According to optB88-vdW, 3R-WS2 in R3m, no. 160 has a unit cell volume (hexagonal axes, 9 atoms) of 165.3 Å³.

At the HSE06 level, BaAg2ZnSb in Imm2, no. 44 shows a unit cell volume (Z = 2) of 255.3 Å³.

At the PBEsol level, Na2Li2SnO4 in C2/m shows a unit cell volume of 213.6 Å³, a number of atoms in the cell of 18 and a volume per atom of 11.87 Å³.

At the r²SCAN level, Cu3(PO4)2 in P-1 shows a unit cell volume (Z = 1) of 142.3 Å³ and a volume per atom of 10.95 Å³.